compound; symmetry; functional; result
Sr2CuGe2O7; P-421m; r2SCAN; "first-order pressure coefficient of the electronic gap -19.6 meV/GPa; calculated volumetric deformation potential of the energy gap 1.65 eV; calculated direct band gap deformation potential ∂Eg,dir/∂ln V 1.63 eV; fractional change in magnetic moment per fractional change in volume 0.01; K 84.1 GPa"
PbZr3O7; P21/m; r2SCAN; "first-order pressure coefficient of the electronic gap 4.7 meV/GPa; calculated volumetric deformation potential of the energy gap -0.62 eV; calculated direct band gap deformation potential ∂Eg,dir/∂ln V -1.46 eV; K 132 GPa"